With HSE06+SOC, we obtain for the junction between InₓGa₁₋ₓAs (x = 0.3125) and In₀.₇₅Al₀.₁₂₅Ga₀.₁₂₅As₀.₀₆₂₅P₀.₉₃₇₅, pseudomorphic on In₀.₃₁₂₅Ga₀.₆₈₇₅As(001) a CBM of the second layer relative to the first layer of 0.395 eV, a VBM of the first layer relative to the second layer of 0.481 eV, a calculated band gap of the first layer of 0.793 eV and a calculated band gap of the second layer of 1.67 eV.
With HSE06+SOC, we obtain for the junction between AlₓGa₁₋ₓAs (x = 0.25) and GaAs₁₋ₓSbₓ (x = 0.125), pseudomorphic on GaAs(001) a CBM of the second layer relative to the first layer of -0.205 eV, a VBM of the first layer relative to the second layer of -0.362 eV, a calculated band gap of the first layer of 1.623 eV and a calculated band gap of the second layer of 1.057 eV.
Calculations on the junction between InP and ZnSe₁₋ₓTeₓ (x = 0.375), pseudomorphic on InP(110) with HSE06+SOC (remark: this method failed a lab check: barrier for electrons) yield a CBM of the second layer relative to the first layer of 0.396 eV.
With HSE06+SOC, we obtain for the junction between In₀.₁₈₇₅Al₀.₀₆₂₅Ga₀.₇₅As and AlₓGa₁₋ₓAs (x = 0.8125), pseudomorphic on GaAs(001) a CBM of the second layer relative to the first layer of 0.334 eV, a VBM of the first layer relative to the second layer of 0.511 eV, a calculated band gap of the first layer of 1.12 eV and a calculated band gap of the second layer of 1.97 eV.
Calculations on the junction between Ge and Al₀.₃₇₅Ga₀.₆₂₅P₀.₉₃₇₅Sb₀.₀₆₂₅, pseudomorphic on ZnS₀.₃₇₅Se₀.₆₂₅(110) with HSE06+SOC (remark: this method failed a lab check: barrier for electrons) yield a CBM of the second layer relative to the first layer of 0.192 eV.
With HSE06+SOC, we obtain for the junction between InAs and AlₓGa₁₋ₓSb (x = 0.6875), pseudomorphic on GaSb(001) a CBM of the second layer relative to the first layer of 1.400 eV, a VBM of the first layer relative to the second layer of -0.327 eV, a calculated band gap of the first layer of 0.263 eV and a calculated band gap of the second layer of 1.335 eV.
With HSE06+SOC, we obtain for the junction between HgₓZn₁₋ₓS (x = 0.5) and CdS, pseudomorphic on ZnSe(001) a CBM of the second layer relative to the first layer of 0.211 eV, a VBM of the first layer relative to the second layer of 0.250 eV, a calculated band gap of the first layer of 1.580 eV and a calculated band gap of the second layer of 2.041 eV.
With a dielectric-dependent hybrid+SOC, we obtain for YLuO3/K0.5Na0.5NbO3 on GdScO3(001) (remark: this method failed a lab check: barrier for electrons) a CBM of the second layer relative to the first layer of -3.657 eV.